DFT results

Q: What does r2SCAN+rVV10 shifted to the HSE06 gap give for rhombohedral Cs$_6$SrCl$_8$ [R-3, No. 148]?
A: The photon energy at which the direct absorption coefficient reaches 1 μm⁻¹ is 6.18 eV, the calculated optical absorption onset relative to E$_g$ is 0.08 eV, the photon energy at which the direct absorption coefficient reaches 10 μm⁻¹ is 6.75 eV, the direct absorption coefficient at 589 nm is 0.00 per μm and the ideal PCE at 0.5 μm absorber thickness (direct transitions only) is 0.0 %.

Q: What does r2SCAN shifted to the HSE06 gap give for orthorhombic Li$_3$AgS$_2$ [Ibam, No. 72]?
A: The photon energy at which the direct absorption coefficient reaches 1 μm⁻¹ is 3.75 eV, the calculated optical absorption onset relative to E$_g$ is 0.57 eV, the photon energy at which the direct absorption coefficient reaches 10 μm⁻¹ is 4.24 eV, the direct absorption coefficient at 589 nm is 0.00 per μm and the ideal PCE at 0.5 μm absorber thickness (direct transitions only) is 1.0 %.

Q: What does r2SCAN+U shifted to the HSE06 gap give for Cs2RbVOF5 [I4mm]?
A: The photon energy at which the direct absorption coefficient reaches 1 μm⁻¹ is 6.54 eV, the calculated optical absorption onset relative to E$_g$ is 2.38 eV, the photon energy at which the direct absorption coefficient reaches 10 μm⁻¹ is 6.58 eV, the direct absorption coefficient at 589 nm is 0.00 per μm and the ideal PCE at 0.5 μm absorber thickness (direct transitions only) is 0.0 %.

Q: What does r2SCAN+rVV10 shifted to the HSE06 gap give for monoclinic CaSeO$_4$·2H$_2$O [C2/c, No. 15]?
A: The photon energy at which the direct absorption coefficient reaches 1 μm⁻¹ is 6.50 eV, the calculated optical absorption onset relative to E$_g$ is 0.08 eV, the photon energy at which the direct absorption coefficient reaches 10 μm⁻¹ is 7.37 eV, the direct absorption coefficient at 589 nm is 0.00 per μm and the ideal PCE at 0.5 μm absorber thickness (direct transitions only) is 0.0 %.